Simulation summary

1. AcGdLa₂O₆ (P2₁): r²SCAN volume 16.9 Å^3/atom
2. Pb₄TlPd₃Cs (Pmmm): r²SCAN D_calc 8.74 g/cm3, energy relative to competing phases 152 meV atom⁻¹, cohesive energy (E_coh) 3.07 eV/atom, DOS at the Fermi level 0.59 per eV per atom